DFT results

RbAu3Se2 (P-3m1, #164) / PET-MAD-S 1.6+D3(BJ) (machine-learned potential) / unit cell volume: 165.2 Å³ / number of formula units Z: 1
Y2RhGa (P21/m) / DFT-r2SCAN / unit cell volume (8 atoms): 180.1 Å³
TaVMoP3 (P-6, #174) / PET-OMAD-S (machine-learned potential) / unit cell volume: 84.81 Å³ / number of atoms in the cell: 6 / volume per atom: 14.14 Å³
Mn(SO4)Cl (C2/c, #15) / r2SCAN+U / unit-cell volume: 397.3 Å³ / number of formula units Z: 4
In4GeSb2Te (I-42m, #121) / PBEsol+D3(BJ) / cell volume V: 526.9 Å³ / number of atoms in the cell: 16
In4Al2N5P (Cm, #8) / DFT-PBEsol / unit cell volume: 360.6 Å³ / number of atoms in the cell: 24 / volume per atom: 15.02 Å³
Ni9AlSi2 (P4/mmm) / DFT-r2SCAN / cell volume: 127.0 Å³ / number of formula units Z: 1
Ba2La4Al3Ti2WO18 (P1, #1) / DFT-HSE06 / conventional cell volume (60 atoms): 715.2 Å³